Computed values

[PBEsol, with HSE06's band energies] RbCsSe in P4/nmm: momentum relaxation time of electrons = 8 fs, electron mobility from full matrix elements, along the best axis = 57 cm²/(V s), electrons' density-of-states mass on HSE06's bands = 0.29 mₑ, size of the Seebeck coefficient with 10¹⁸ electrons per cm³, by that model = 350 μV/K, weighted electron mobility, the mobility times the density-of-states mass to the power 3/2 = 8 cm²/(V s), electron mobility along c, where the crystal is tetragonal, trigonal or hexagonal = 57 cm²/(V s)